Sr3Au2Sn4 [C2/m] was studied in DFT (PBEsol), where its conventional cell volume (18 atoms) equals 500.4 Å³.